{"formula": "Cs3RbCl4", "sg": "Pm-3m, #221", "xc": "DFT-PBEsol", "unit-cell volume [Å³]": 318.4, "number of formula units Z": 1}